Simulation summary

We ran PET-OMat-S (machine-learned potential) on cubic double perovskite strontium chromium rhenium oxide and found that its unit-cell volume is 495.9 Å³ and its number of formula units Z is 4. When BaPbPBr (Pmm2) is calculated with TPSS, the volume of the conventional unit cell (Z = 1) is 185.0 Å³. When V3O4 (I41md) is calculated with r2SCAN+U, the cell volume V is 301.8 Å³, the number of atoms in the cell is 28 and the volume per atom is 10.78 Å³. When Ir2Ag5 (C2/m) is calculated with vdW-DF3-opt2, the unit cell volume (Z = 2) is 229.8 Å³ and the volume per atom is 16.41 Å³. When Ti (titanium) (Im-3m) is calculated with DFT-r2SCAN, the volume of the conventional unit cell (2 atoms) is 34.43 Å³ and the volume per atom is 17.21 Å³. We ran DFT-r2SCAN on Ta2Ni2GeSi (Pmc21) and found that its conventional cell volume is 163.3 Å³ and its number of atoms in the cell is 12. When hcp iridium is calculated with PET-OMat-S (machine-learned potential), the cell volume (2 atoms) is 29.13 Å³ and the volume per atom is 14.56 Å³. We ran DFT-r2SCAN on Ti6GaSb (Amm2) and found that its conventional cell volume (Z = 2) is 273.1 Å³. When TiMnSb (Pnma) is calculated with DFT-PBEsol, the unit-cell volume is 198.7 Å³ and the number of atoms in the cell is 12. We ran DFT-r2SCAN on CdHgC2S6 (R-3) and found that its unit cell volume (hexagonal axes) is 616.5 Å³, its number of formula units Z is 3 and its volume per atom is 20.55 Å³. When Fr3KBr4 (Cmmm) is calculated with DFT-HSE06, the cell volume is 780.9 Å³, the number of atoms in the cell is 16 and the volume per atom is 48.81 Å³. We ran r2SCAN-L on Cu3PS4 (copper thiophosphate) (P-43m) and found that its volume of the unit cell is 138.8 Å³ and its number of formula units Z is 1. When Y2Cr2Co15 (R-3m) is calculated with DFT-r2SCAN, the unit cell volume (hexagonal axes, Z = 3) is 723.3 Å³ and the volume per atom is 12.69 Å³. When MgBeSi2As4 (I-4) is calculated with DFT-r2SCAN, the unit cell volume is 338.7 Å³ and the number of formula units Z is 2. We ran SevenNet-0 (machine-learned potential) on VCo2Ge (I4/mmm) (remark: doubtful: it relaxed to a cell whose proportions differ from the given one's by over 8%) and found that its unit cell volume is 96.30 Å³ and its number of atoms in the cell is 8. When LiCrMo2O8 (P-1) is calculated with PBE+U, the cell volume V is 331.9 Å³, the number of formula units Z is 2 and the volume per atom is 13.83 Å³. We ran PBE0 on KMg(CO3)(HCO3)·H2O (P21/c) and found that its unit-cell volume is 671.4 Å³, its number of atoms in the cell is 56 and its volume per atom is 11.99 Å³. We ran DFT-r2SCAN on KFeSe2 (Cmc21) and found that its volume of the conventional unit cell (48 atoms) is 1728 Å³ and its volume per atom is 36.01 Å³. We ran DFT-r2SCAN on Ge4NbN7 (F-43m) and found that its unit-cell volume (48 atoms) is 617.3 Å³. When IrPt4 (I4/m) is calculated with rVV10, the unit cell volume (10 atoms) is 160.1 Å³. We ran SG4 on BaRhIrAl2 (I-4m2) and found that its unit cell volume (10 atoms) is 200.6 Å³. We ran r2SCAN+rVV10 on OsTa5Se3 (Pmmn) and found that its cell volume (Z = 2) is 335.2 Å³. When CsPdGaF6 (P312) is calculated with DFT-r2SCAN, the unit cell volume is 169.0 Å³ and the number of formula units Z is 1. When Sc8C2BiPb3 (Amm2) is calculated with PET-OMat-S (machine-learned potential), the unit cell volume is 615.5 Å³ and the number of atoms in the cell is 28. We ran DFT-r2SCAN on paraelectric SBT (I4/mmm) and found that its unit cell volume is 376.3 Å³ and its number of atoms in the cell is 28. We ran RPBE on SrGa2S4 (strontium thiogallate) (Fddd) and found that its cell volume V is 5725 Å³, its number of atoms in the cell is 224 and its volume per atom is 25.56 Å³. We ran r2SCAN+U on Mn3WO6 (R-3) and found that its volume of the conventional unit cell (hexagonal axes, 60 atoms) is 717.0 Å³ and its volume per atom is 11.95 Å³. When LuBe2F7 (C2/m) is calculated with DFT-r2SCAN, the unit cell volume (40 atoms) is 788.0 Å³. We ran rigid-ion Morse (force field) on MgZnSnO4 (Imma) and found that its cell volume V (28 atoms) is 320.8 Å³ and its volume per atom is 11.46 Å³. When Nb4Co3Ni3Cu2 (Pm) is calculated with DFT-HSE06, the unit cell volume is 152.9 Å³ and the number of atoms in the cell is 12. We ran DFT-r2SCAN on Co2Ni5Pd (Pbam) and found that its cell volume V is 180.6 Å³, its number of atoms in the cell is 16 and its volume per atom is 11.29 Å³. When Fe3Co6GeSi2 (P-3m1) is calculated with DFT-PBEsol, the unit cell volume is 130.4 Å³ and the number of formula units Z is 1.